Computed values

r²SCAN+rVV10 with HSE06 band edges gives I4/mmm In(001) on P21/c HfO2(11-1) (remark: this method failed a lab check: a barrier's change between two metals on one substrate) an Ec − EF at the interface of 1.82 eV and an EF − Ev at the interface of 3.84 eV. r²SCAN+rVV10 with HSE06 band edges gives the ZrTe3 (001) (P21/m)/Ba2CaWO6 (110) (I4/m) interface (remark: this method failed a lab check: a barrier's change between two metals on one substrate) an Ec − EF at the interface of 2.08 eV and an EF − Ev at the interface of 2.16 eV. r²SCAN+rVV10 with HSE06 band edges predicts that Pm-3m Sc3InN(110) on I4/mmm Pr2O2Te(103) (remark: this method failed a lab check: a barrier's change between two metals on one substrate; 4f levels left out) has an Ec − EF at the interface of 0.44 eV and an EF − Ev at the interface of 1.81 eV. r²SCAN+rVV10 with HSE06 band edges predicts that the Nb3Pt (111) (Pm-3n)/ZnS (0001)A (P63mc) [4H polytype] interface (remark: this method failed a lab check: a barrier's change between two metals on one substrate) has an Ec − EF at the interface of 1.01 eV and an EF − Ev at the interface of 2.43 eV. r²SCAN with HSE06 band edges gives PtGe on a BeTe (001) substrate (remark: this method failed a lab check: a barrier's change between two contacts on one III–V crystal; this method failed a lab check: a barrier's change between two nitrides or other such compounds on Si or Ge) an Ec − EF at the interface of 1.75 eV and an EF − Ev at the interface of 0.66 eV. r²SCAN with hybrid band edges gives GaN covered by a-Sc0.5Y0.5O1.09N0.27 (remark: a learned potential made the glass; this method failed a lab check: barrier for electrons) a conduction-band edge of Sc0.5Y0.5O1.09N0.27 above that of GaN of 1.062 eV. r²SCAN+rVV10 with HSE06 band edges gives the Ir2Si (100) (Pnma)/SiGe (110) (F-43m) interface (remark: this method failed a lab check: a barrier's change between two metals on one substrate) an Ec − EF at the interface of 0.89 eV and an EF − Ev at the interface of 0.12 eV. r²SCAN+rVV10 with HSE06 band edges gives the In (101) (I4/mmm)/Sr3Ti2O7 (001) (I4/mmm) interface (remark: this method failed a lab check: a barrier's change between two metals on one substrate) an Ec − EF at the interface of 0.425 eV and an EF − Ev at the interface of 3.03 eV. r²SCAN with HSE06 band edges predicts that HfPt3 on a diamond (001) substrate (remark: this method failed its lab check) has an Ec − EF at the interface of 4.30 eV and an EF − Ev at the interface of 1.00 eV. r²SCAN+rVV10 with HSE06 band edges predicts that I4/mcm W2B(211) on P-4m2 InGaAs2(100) [zincblende (110)] (remark: this method failed a lab check: a barrier's change between two metals on one substrate) has an Ec − EF at the interface of -0.249 eV and an EF − Ev at the interface of 0.808 eV. r²SCAN+rVV10 with HSE06 band edges predicts that the LaNi2 (111) (Fd-3m)/GaSe (0001) (P-6m2) interface (remark: this method failed a lab check: a barrier's change between two metals on one substrate) has an Ec − EF at the interface of 1.19 eV and an EF − Ev at the interface of 0.588 eV. r²SCAN with HSE06 band edges gives La2Ni3 on a Ge (001) substrate (remark: this method failed its lab check) an Ec − EF at the interface of 0.43 eV and an EF − Ev at the interface of 0.22 eV.